Calculations on BaPt2GaSn (P4/nmm, No. 129) with r2SCAN yield an interband ε2 (0.5 eV) of 84, an interband ε2 (0.75 eV) of 49, an interband ε2 (1 eV) of 36, an interband ε2 (1.25 eV) of 21, an interband ε2 (1.5 eV) of 17 and an interband ε2 (2 eV) of 14.